First-principles data

- glassy SiBBaON (25 at.% Si, 10.2 at.% B, 2.7 at.% Ba, 50.3 at.% O and 11.8 at.% N): r2SCAN+rVV10 (remark: a learned potential made the glass) longitudinal speed of sound 5.73 km/s, transverse speed of sound 3.30 km/s
- amorphous Si71B20Al9 oxynitride with 20% N: r2SCAN+rVV10 (remark: a learned potential made the glass) longitudinal speed of sound 6.64 km/s, transverse speed of sound 3.84 km/s